First-principles data

- SrZnFe(PO4)2 (No. 2): Boltzmann equation in r2SCAN+U off-diagonal share of the phonon thermal conductivity at 300 K in an r2SCAN+U BTE calculation 16.71 %, r2SCAN+U BTE mode-averaged phonon linewidth normalized by frequency at 300 K 2.92 %
- SrZnCr(PO4)2 (No. 2): Boltzmann equation in r2SCAN+U off-diagonal share of the phonon thermal conductivity at 300 K in an r2SCAN+U BTE calculation 21.44 %, r2SCAN+U BTE mode-averaged phonon linewidth normalized by frequency at 300 K 3.09 %
- NiV3O8 (No. 1): Boltzmann equation in r2SCAN+U off-diagonal share of the phonon thermal conductivity at 300 K in an r2SCAN+U BTE calculation 11.89 %, r2SCAN+U BTE mode-averaged phonon linewidth normalized by frequency at 300 K 3.27 %
- Ca3Mo2O7 (Cc): Boltzmann equation in r2SCAN+U off-diagonal share of the phonon thermal conductivity at 300 K in an r2SCAN+U BTE calculation 13.17 %, mean relative phonon linewidth at 300 K (r2SCAN+U) 1.9 %